First-principles data

r2SCAN run on Sc2ZnAl3 [Pmm2] finished: calculated E_gap = 0.0 eV